Computed values

Calculations on Sn3PbTe4 (Pm-3m) with DFT-HSE06 yield a cell volume of 261.7 Å³, a number of formula units Z of 1 and a volume per atom of 32.71 Å³.